{"compound": "orthorhombic MgGeN2", "space_group": "Pna21", "system": "N on Ge's site, in the growth that favours it most", "method": "r2SCAN with HSE06 band edges", "formation energy ΔEf with the Fermi level at the center of the bandgap [eV]": 8.22}
{"compound": "Ca3MoO6", "space_group": "P2_1/c", "method": "r2SCAN", "formation energy relative to the convex hull [meV per atom]": 8, "cohesion energy [eV per atom]": 5.83, "density ρ [g/cm^3]": 4.06}
{"compound": "Ho3Li4PmTe8", "space_group": "R-3m", "method": "r2SCAN+rVV10 shifted to the HSE06 gap", "remark": "4f levels left out", "theoretical blueshift of the absorption onset from the bandgap [eV]": 1.24, "direct absorption edge (α = 10 μm⁻¹) [eV]": 2.82, "coefficient of direct absorption for 589 nm light [per μm]": 0.13, "photovoltaic efficiency limit of a 0.5 μm film from direct optical transitions [%]": 7.3}
{"compound": "BiCl6InNa2", "space_group": "R3", "method": "SevenNet-l3i5 (machine-learned potential)", "C44 [GPa]": 6.29, "Hill-averaged Poisson ratio": 0.347, "speed of sound (longitudinal, polycrystalline) [km s⁻¹]": 2.599, "polycrystalline transverse sound velocity [km s⁻¹]": 1.258, "Debye temperature ΘD from the average sound velocity [K]": 134.4}
{"compound": "Y2OSe2", "space_group": "Ibam", "method": "r2SCAN", "V/N [Å³ per atom]": 21}
{"compound": "Br8Cs3Cu2Li", "space_group": "P-3m1", "method": "r2SCAN+rVV10", "nearest-neighbour bond length d(Cu–Br) [angstrom]": 2.32, "nearest-neighbour bond length d(Li–Br) [angstrom]": 2.72, "nearest-neighbour bond length d(Cs–Br) [angstrom]": 3.48}
{"compound": "Rh4RuSi5", "space_group": "Cmmm", "method": "MVS", "theoretical energy band gap [eV]": 0.0}
{"compound": "HfPdGa", "space_group": "P-62c", "method": "r2SCAN", "λ": 0.56, "share of the total EPC constant due to the three lowest-frequency phonon branches [%]": 38, "superconducting transition temperature [K]": 1.1, "anisotropic Tc [K]": 1.2, "McMillan Tc [K]": 1.3, "superconducting transition temperature from the Allen–Dynes formula [K]": 1.3}
{"compound": "Gd2I2Pb", "space_group": "P-3m1", "method": "r2SCAN+rVV10", "electric field gradient Vzz at Pb [×10²¹ V/m²]": -0.47, "Pb-site field-gradient asymmetry parameter": 0.00, "electric field gradient Vzz at Gd [×10²¹ V/m²]": 0.62, "Gd-site field-gradient asymmetry parameter": 0.00, "magnitude of CQ(Gd) [MHz]": 19.2, "highest-frequency Gd NQR line [MHz]": 9.58}
{"compound": "CsErCdTe3", "space_group": "Cmcm", "system": "at 300 K", "method": "r2SCAN+rVV10", "phonon frequency at which cumulative κ_lat reaches 50% of the total [cm⁻¹]": 31, "phonon frequency at which cumulative κ_lat reaches 90% of the total [cm⁻¹]": 77}
{"compound": "AgCuLa4Mg6", "space_group": "Fmm2", "method": "r2SCAN", "average DOS within approximately ±0.4 eV of the Fermi level [states/eV per atom]": 0.784}
{"compound": "Y7Ta3O18", "space_group": "P-1", "method": "r2SCAN", "stiffness coefficient c11 [GPa]": 275, "stiffness coefficient c12 [GPa]": 102, "stiffness coefficient c13 [GPa]": 121, "stiffness coefficient c22 [GPa]": 263, "stiffness coefficient c23 [GPa]": 127, "stiffness coefficient c33 [GPa]": 325}
{"compound": "Cs3O6Sb2Sm", "space_group": "P-3m1", "method": "r2SCAN", "V/N [Å³ per atom]": 23}
{"compound": "KPZn", "space_group": "P6_3/mmc", "system": "lattice parameters set to RbZnP values", "method": "HSE06", "theoretical energy band gap [eV]": 1.2}
{"compound": "CoPtW", "space_group": "Imm2", "system": "uniaxially strained by -2% along [010]", "method": "PET-OMat-S (machine-learned potential)", "lowest zone-centre optic mode frequency (negative when imaginary) [cm⁻¹]": 116.1}
{"compound": "Al4BInP2Sb4", "space_group": "Pmm2", "system": "superlattice, 1/1 stacking", "method": "r2SCAN", "V/N [Å³ per atom]": 25}
{"compound": "Ru3Sc2Ta", "space_group": "P4/mmm", "system": "lattice parameters set to TaTi2Ru3 values", "method": "r2SCAN", "lowest zone-centre optic mode frequency (negative when imaginary) [cm⁻¹]": 97.49}
{"compound": "TaIrB3", "space_group": "Cmcm", "system": "(131) surface", "method": "r2SCAN", "γ_surf [J m-2]": 1.6}
{"compound": "As2La4STe", "space_group": "Imma", "method": "r2SCAN+rVV10", "Im ε_inter at ħω = 3 eV": 5.2, "Im ε_inter at ħω = 5 eV": 7.8}
{"compound": "AcO6Ra2Ta", "space_group": "C2/m", "method": "r2SCAN", "nearest-neighbour bond length d(Ta–O) [angstrom]": 2.01, "nearest-neighbour bond length d(Ac–O) [angstrom]": 2.47, "nearest-neighbour bond length d(Ra–O) [angstrom]": 2.82}
{"compound": "cubic PtSn2(110)/orthorhombic LaScO3(001) junction, lattice match 2", "method": "r2SCAN+rVV10", "remark": "this method failed a lab check: work of separation", "work of separation (WoS) [J m-2]": 0.807}
{"compound": "C3H9ClSi", "space_group": "P21/m", "system": "at 4 GPa", "method": "LDA", "theoretical min. direct gap [eV]": 5.980}
{"compound": "hexagonal MoS2(0001)/tetragonal MnO2(110) heterojunction", "method": "r2SCAN+rVV10 with HSE06 band edges", "valence band lineup (MoS2 measured from MnO2) [eV]": 1.11, "conduction band lineup (MoS2 measured from MnO2) [eV]": 0.779}
{"compound": "tricalcium tungstate (Ca3WO6)", "space_group": "R-3", "system": "(11-20) surface, half a layer of O termination above 2 Ca, 2 O and Ca, from the bulk band edges", "method": "r2SCAN", "E_vac − E_VBM [eV]": 5.1}
{"compound": "CrLa4OS6", "space_group": "Cm", "method": "r2SCAN", "me* [mₑ]": 3.50}
{"compound": "Au4Mg2YZr", "space_group": "P4/mmm", "method": "PBEsol + SOC", "λ": 0.79, "share of the total EPC constant due to the three lowest-frequency phonon branches [%]": 52, "superconducting transition temperature [K]": 2.1, "anisotropic Tc [K]": 2.3, "McMillan Tc [K]": 2.4, "superconducting transition temperature from the Allen–Dynes formula [K]": 2.5}
{"compound": "RuTc3", "space_group": "P6_3/mmc", "method": "r2SCAN", "Re εr at 633 nm wavelength": 3.2, "imaginary part of the dielectric constant at a wavelength of 633 nm": 35}
{"compound": "Cl2Cu3H6O6Zn", "space_group": "R-3m", "method": "r2SCAN", "magnetic moment [μ_B/atom]": 0.0}
{"compound": "V2RuAg", "space_group": "I-4m2", "method": "r2SCAN", "density ρ [g/cm^3]": 8.93, "energy above the convex hull of competing phases [meV per atom]": 530, "cohesion energy [eV per atom]": 4.38, "density of states at the Fermi level [per eV per atom]": 0.85}
{"compound": "BiRhTe", "space_group": "P2_13", "method": "r2SCAN", "first-order pressure coefficient of the electronic gap [meV/GPa]": 5.4, "theoretical volumetric deformation potential of the energy gap [eV]": -0.55, "theoretical dE_g^dir/d ln V [eV]": -0.58, "bulk modulus B [GPa]": 103}
{"compound": "BaGaMgSn2", "space_group": "I-4m2", "method": "r2SCAN", "5s orbital population per Sn atom (occupied states)": 1.5, "occupied Sn 5s band center relative to the Fermi level [eV]": -7.35, "5p orbital population per Sn atom (occupied states)": 3.4, "occupied Sn 5p band center relative to the Fermi level [eV]": -2.50}
{"compound": "Ta3Rh3Pd2", "space_group": "Pmmm", "method": "r2SCAN", "stiffness coefficient c11 [GPa]": 377, "stiffness coefficient c12 [GPa]": 198, "stiffness coefficient c13 [GPa]": 186, "stiffness coefficient c22 [GPa]": 328, "stiffness coefficient c23 [GPa]": 220, "stiffness coefficient c33 [GPa]": 329}